optB88-vdW run on TiCo4Ge3 (I4/mmm) (remark: another spin order may be lower) finished: total magnetic moment per formula unit = 2.57 μB
DFT-r2SCAN run on TcFeLaO₆ (P1, no. 1) finished: total magnetic moment = 4.00 μB/formula unit
r²SCAN+rVV10 run on InZnIO₆ (P321, no. 150) finished: total magnetic moment = 0.00 μB/formula unit
DFT (LDA) run on TaSeS (P3m1, no. 156) finished: net moment = 0.00 μB/formula unit
DFT-r2SCAN run on Co₄MnY (F4̄3m, no. 216) finished: total spin moment = 10.1 μB/formula unit
r²SCAN+rVV10 run on Y2CuSi (Amm2) (remark: the magnetic order is undecided) finished: total magnetic moment = 0.37 μB/formula unit
DFT-r2SCAN run on Mg₇Li (P6̄m2, no. 187) finished: magnetic moment = 0.00 μB/formula unit
DFT-PBEsol run on CoGdGe₃ (Cmmm, no. 65) (remark: another spin order may be lower) finished: net magnetic moment = 7.12 μB per formula unit
DFT-r2SCAN run on Ni₃FeMn₂ (P4/mmm, no. 123) (remark: another spin order may be lower) finished: total magnetic moment = 11.18 μB per formula unit
DFT-r2SCAN run on GaCa₆SiN₂ (Fm3̄m, no. 225) finished: magnetic moment per formula unit = 0.00 μB
DFT-r2SCAN run on Gd2ICl5 (Pm) (remark: the magnetic order is undecided) finished: magnetic moment = 14.0 μB/formula unit
DFT-r2SCAN run on Nb₂O₅ (P2/m, no. 10) finished: net magnetic moment = 0.00 μB per formula unit
DFT-r2SCAN run on Ni₂La₈Sb₅ (P1, no. 1) finished: total spin moment per formula unit = 0.00 μB
DFT-HSE06 run on MgCdS2 (P-4m2) finished: net magnetic moment = 0.00 μB per formula unit
DFT-r2SCAN run on Lu₂Ba₃O₇ (I4/mmm, no. 139) (remark: the magnetic order is undecided) finished: net moment = 1.99 μB/formula unit
DFT-PBEsol run on Zr4CuP (P4/mcc) finished: net magnetic moment = 0.00 μB/formula unit
r²SCAN+U run on CsCeYbF6 (F-43m) finished: magnetic moment = 1.00 μB per formula unit
DFT-r2SCAN run on Ge₃₂Se₃₁S (Pm3̄m, no. 221) finished: total magnetic moment = 0.00 μB/formula unit
DFT-r2SCAN run on SmCuO3 (Pnma) (remark: 4f moments left out) finished: magnetic moment = 0.00 μB per formula unit
r²SCAN+rVV10 run on Mn₂Ba₂SbAs₃ (Imm2, no. 44) finished: total spin moment = 0.00 μB per formula unit
DFT-r2SCAN run on CsCl-type FeSi finished: magnetic moment per formula unit = 0.00 μB
DFT-r2SCAN run on RbBa4Sb3O (I4/mcm) finished: magnetic moment per formula unit = 0.00 μB
r²SCAN+rVV10 run on MgHg10TcTe4S8 (P1) finished: net magnetic moment = 0.00 μB per formula unit
DFT-r2SCAN run on SrK₂P₄O₁₂ (I4̄, no. 82) finished: magnetic moment = 0.00 μB per formula unit